DFT results

[r2SCAN] EuPtSi (europium platinum silicide) in #198: plasma energy = 2.23 eV, RMS Fermi velocity = 3.12 ×10⁵ m/s, bulk resistivity × electron mean free path = 38.3 ×10⁻¹⁶ Ω m², degree of transport spin polarisation = -46 %
[r²SCAN+rVV10] Tl₃In₂Br₆ (thallium indium bromide) in #12: plasma energy = 1.87 eV, RMS Fermi velocity = 6.70 ×10⁵ m/s, bulk resistivity × electron mean free path = 94.7 ×10⁻¹⁶ Ω m², ω_p,min = 0.09 eV, maximum Drude plasma frequency = 2.29 eV, product of resistivity and electron mean free path along the most favourable axis = 62.4 ×10⁻¹⁶ Ω m²
[r2SCAN] MnCoGe (manganese cobalt germanide) in #189: plasma energy = 3.22 eV, RMS Fermi velocity = 3.36 ×10⁵ m/s, bulk resistivity × electron mean free path = 19.3 ×10⁻¹⁶ Ω m², ω_p,min = 3.01 eV, maximum Drude plasma frequency = 3.59 eV, product of resistivity and electron mean free path along the most favourable axis = 16.9 ×10⁻¹⁶ Ω m²
[r2SCAN] intermetallic MgInGa in #216: plasma energy = 4.60 eV, RMS Fermi velocity = 9.62 ×10⁵ m/s, bulk resistivity × electron mean free path = 23.5 ×10⁻¹⁶ Ω m²
[r2SCAN] BaAuZnGa2 in I-4m2: plasma energy = 4.86 eV, RMS Fermi velocity = 6.05 ×10⁵ m/s, bulk resistivity × electron mean free path = 14.4 ×10⁻¹⁶ Ω m², ω_p,min = 4.65 eV, maximum Drude plasma frequency = 4.96 eV, product of resistivity and electron mean free path along the most favourable axis = 13.0 ×10⁻¹⁶ Ω m²
[r2SCAN] SrZr₃N₄ (strontium zirconium nitride) in #194: plasma energy = 4.32 eV, RMS Fermi velocity = 6.45 ×10⁵ m/s, bulk resistivity × electron mean free path = 17.8 ×10⁻¹⁶ Ω m², ω_p,min = 3.57 eV, maximum Drude plasma frequency = 4.66 eV, product of resistivity and electron mean free path along the most favourable axis = 15.1 ×10⁻¹⁶ Ω m²
[r2SCAN] intermetallic Ag₂Au₄Sn in #65: plasma energy = 6.42 eV, RMS Fermi velocity = 9.56 ×10⁵ m/s, bulk resistivity × electron mean free path = 12.3 ×10⁻¹⁶ Ω m², ω_p,min = 6.21 eV, maximum Drude plasma frequency = 6.56 eV, product of resistivity and electron mean free path along the most favourable axis = 11.7 ×10⁻¹⁶ Ω m²
[r²SCAN+U] FeTiIrO₆ (iron titanium iridium oxide) in #163: plasma energy = 0.98 eV, RMS Fermi velocity = 1.14 ×10⁵ m/s, bulk resistivity × electron mean free path = 64.5 ×10⁻¹⁶ Ω m², ω_p,min = 0.88 eV, maximum Drude plasma frequency = 1.03 eV, product of resistivity and electron mean free path along the most favourable axis = 62.4 ×10⁻¹⁶ Ω m²
[r2SCAN] intermetallic WNi₄Cu in #12: plasma energy = 3.48 eV, RMS Fermi velocity = 2.52 ×10⁵ m/s, bulk resistivity × electron mean free path = 11.6 ×10⁻¹⁶ Ω m², ω_p,min = 3.18 eV, maximum Drude plasma frequency = 3.65 eV, product of resistivity and electron mean free path along the most favourable axis = 10.4 ×10⁻¹⁶ Ω m²
[r2SCAN] orthorhombic Ni₄B₃: plasma energy = 2.79 eV, RMS Fermi velocity = 2.46 ×10⁵ m/s, bulk resistivity × electron mean free path = 17.5 ×10⁻¹⁶ Ω m², ω_p,min = 2.34 eV, maximum Drude plasma frequency = 3.22 eV, product of resistivity and electron mean free path along the most favourable axis = 13.8 ×10⁻¹⁶ Ω m²
[r2SCAN] LaAu2GaSi in P4/nmm: plasma energy = 5.08 eV, RMS Fermi velocity = 7.33 ×10⁵ m/s, bulk resistivity × electron mean free path = 15.2 ×10⁻¹⁶ Ω m², ω_p,min = 4.49 eV, maximum Drude plasma frequency = 5.35 eV, product of resistivity and electron mean free path along the most favourable axis = 13.6 ×10⁻¹⁶ Ω m²
[r2SCAN] intermetallic RhGaSn₃ in #12: plasma energy = 4.54 eV, RMS Fermi velocity = 7.08 ×10⁵ m/s, bulk resistivity × electron mean free path = 17.7 ×10⁻¹⁶ Ω m², ω_p,min = 4.13 eV, maximum Drude plasma frequency = 5.12 eV, product of resistivity and electron mean free path along the most favourable axis = 14.5 ×10⁻¹⁶ Ω m²
[r2SCAN] Sc2NiCu3 in R-3m: plasma energy = 4.61 eV, RMS Fermi velocity = 4.32 ×10⁵ m/s, bulk resistivity × electron mean free path = 10.3 ×10⁻¹⁶ Ω m², ω_p,min = 3.55 eV, maximum Drude plasma frequency = 5.06 eV, product of resistivity and electron mean free path along the most favourable axis = 8.90 ×10⁻¹⁶ Ω m²
[r2SCAN] SrOsO₃ (strontium osmium oxide) in #62: plasma energy = 3.11 eV, RMS Fermi velocity = 4.67 ×10⁵ m/s, bulk resistivity × electron mean free path = 24.7 ×10⁻¹⁶ Ω m², ω_p,min = 3.05 eV, maximum Drude plasma frequency = 3.20 eV, product of resistivity and electron mean free path along the most favourable axis = 23.8 ×10⁻¹⁶ Ω m²
[r2SCAN] ScNi₂B₂ (scandium nickel boride) in #139: plasma energy = 4.33 eV, RMS Fermi velocity = 3.50 ×10⁵ m/s, bulk resistivity × electron mean free path = 10.5 ×10⁻¹⁶ Ω m², ω_p,min = 3.87 eV, maximum Drude plasma frequency = 5.12 eV, product of resistivity and electron mean free path along the most favourable axis = 8.69 ×10⁻¹⁶ Ω m²
[r2SCAN] HfNiIrSn in F-43m: plasma energy = 4.20 eV, RMS Fermi velocity = 4.23 ×10⁵ m/s, bulk resistivity × electron mean free path = 12.0 ×10⁻¹⁶ Ω m²
[r2SCAN] Nb6CrGa2 in P-62m: plasma energy = 3.50 eV, RMS Fermi velocity = 2.99 ×10⁵ m/s, bulk resistivity × electron mean free path = 13.0 ×10⁻¹⁶ Ω m², ω_p,min = 2.31 eV, maximum Drude plasma frequency = 5.10 eV, product of resistivity and electron mean free path along the most favourable axis = 6.53 ×10⁻¹⁶ Ω m²
[r2SCAN] intermetallic SrMg₄Sn₃ in #123: plasma energy = 1.41 eV, RMS Fermi velocity = 4.31 ×10⁵ m/s, bulk resistivity × electron mean free path = 111 ×10⁻¹⁶ Ω m², ω_p,min = 1.36 eV, maximum Drude plasma frequency = 1.44 eV, product of resistivity and electron mean free path along the most favourable axis = 107 ×10⁻¹⁶ Ω m²
[r2SCAN] intermetallic Ag₆Au₃In₂ in #12: plasma energy = 7.31 eV, RMS Fermi velocity = 11.8 ×10⁵ m/s, bulk resistivity × electron mean free path = 11.2 ×10⁻¹⁶ Ω m², ω_p,min = 6.66 eV, maximum Drude plasma frequency = 7.85 eV, product of resistivity and electron mean free path along the most favourable axis = 9.81 ×10⁻¹⁶ Ω m²
[r2SCAN] BaAl₂Si₂ (barium aluminum silicide) in #139: plasma energy = 6.28 eV, RMS Fermi velocity = 10.6 ×10⁵ m/s, bulk resistivity × electron mean free path = 14.7 ×10⁻¹⁶ Ω m², ω_p,min = 2.00 eV, maximum Drude plasma frequency = 7.56 eV, product of resistivity and electron mean free path along the most favourable axis = 10.4 ×10⁻¹⁶ Ω m²
[r2SCAN] intermetallic AgAu₇Al₂ in #139: plasma energy = 7.07 eV, RMS Fermi velocity = 11.2 ×10⁵ m/s, bulk resistivity × electron mean free path = 11.5 ×10⁻¹⁶ Ω m², ω_p,min = 7.03 eV, maximum Drude plasma frequency = 7.14 eV, product of resistivity and electron mean free path along the most favourable axis = 11.3 ×10⁻¹⁶ Ω m²
[r2SCAN] intermetallic Mg₃Rh₄Ga in #123: plasma energy = 6.20 eV, RMS Fermi velocity = 7.42 ×10⁵ m/s, bulk resistivity × electron mean free path = 9.83 ×10⁻¹⁶ Ω m², ω_p,min = 6.20 eV, maximum Drude plasma frequency = 6.21 eV, product of resistivity and electron mean free path along the most favourable axis = 9.82 ×10⁻¹⁶ Ω m²
[r2SCAN] NbPd12Cu6 in R-3: plasma energy = 3.21 eV, RMS Fermi velocity = 4.00 ×10⁵ m/s, bulk resistivity × electron mean free path = 20.9 ×10⁻¹⁶ Ω m², ω_p,min = 2.97 eV, maximum Drude plasma frequency = 3.65 eV, product of resistivity and electron mean free path along the most favourable axis = 16.8 ×10⁻¹⁶ Ω m²
[r2SCAN] intermetallic La₅Pd₂Au₂ in #64: plasma energy = 2.11 eV, RMS Fermi velocity = 2.19 ×10⁵ m/s, bulk resistivity × electron mean free path = 27.0 ×10⁻¹⁶ Ω m², ω_p,min = 1.80 eV, maximum Drude plasma frequency = 2.51 eV, product of resistivity and electron mean free path along the most favourable axis = 20.4 ×10⁻¹⁶ Ω m²
[r2SCAN] Y3Sc2S7 in C2/m: plasma energy = 2.02 eV, RMS Fermi velocity = 5.35 ×10⁵ m/s, bulk resistivity × electron mean free path = 65.0 ×10⁻¹⁶ Ω m², ω_p,min = 0.73 eV, maximum Drude plasma frequency = 3.10 eV, product of resistivity and electron mean free path along the most favourable axis = 28.4 ×10⁻¹⁶ Ω m²
[r2SCAN] Ca3TlN in Pm-3m: plasma energy = 3.82 eV, RMS Fermi velocity = 4.90 ×10⁵ m/s, bulk resistivity × electron mean free path = 17.1 ×10⁻¹⁶ Ω m²
[r2SCAN] intermetallic CoIr₂Pd in #166: plasma energy = 6.01 eV, RMS Fermi velocity = 3.88 ×10⁵ m/s, bulk resistivity × electron mean free path = 6.54 ×10⁻¹⁶ Ω m², ω_p,min = 3.63 eV, maximum Drude plasma frequency = 6.90 eV, product of resistivity and electron mean free path along the most favourable axis = 5.39 ×10⁻¹⁶ Ω m²
[r2SCAN] intermetallic HfMnRh₄Zn₂ in #123: plasma energy = 3.16 eV, RMS Fermi velocity = 3.44 ×10⁵ m/s, bulk resistivity × electron mean free path = 18.0 ×10⁻¹⁶ Ω m², ω_p,min = 2.96 eV, maximum Drude plasma frequency = 3.25 eV, product of resistivity and electron mean free path along the most favourable axis = 16.7 ×10⁻¹⁶ Ω m²
[r2SCAN] intermetallic Sc₄Pd₂AuIn in #166: plasma energy = 4.38 eV, RMS Fermi velocity = 4.61 ×10⁵ m/s, bulk resistivity × electron mean free path = 12.4 ×10⁻¹⁶ Ω m², ω_p,min = 3.99 eV, maximum Drude plasma frequency = 4.56 eV, product of resistivity and electron mean free path along the most favourable axis = 11.6 ×10⁻¹⁶ Ω m²
[r²SCAN+rVV10] TlCuSnTe₃ (thallium copper tin telluride) in #11: plasma energy = 1.88 eV, RMS Fermi velocity = 3.22 ×10⁵ m/s, bulk resistivity × electron mean free path = 50.5 ×10⁻¹⁶ Ω m², ω_p,min = 1.38 eV, maximum Drude plasma frequency = 2.48 eV, product of resistivity and electron mean free path along the most favourable axis = 32.1 ×10⁻¹⁶ Ω m²
[r2SCAN] Ti₂Mo₂C₃ (titanium molybdenum carbide) in #12: plasma energy = 4.08 eV, RMS Fermi velocity = 3.99 ×10⁵ m/s, bulk resistivity × electron mean free path = 12.6 ×10⁻¹⁶ Ω m², ω_p,min = 3.81 eV, maximum Drude plasma frequency = 4.36 eV, product of resistivity and electron mean free path along the most favourable axis = 11.7 ×10⁻¹⁶ Ω m²
[r2SCAN] intermetallic YZr in #57: plasma energy = 2.47 eV, RMS Fermi velocity = 2.82 ×10⁵ m/s, bulk resistivity × electron mean free path = 24.0 ×10⁻¹⁶ Ω m², ω_p,min = 2.21 eV, maximum Drude plasma frequency = 2.61 eV, product of resistivity and electron mean free path along the most favourable axis = 21.1 ×10⁻¹⁶ Ω m²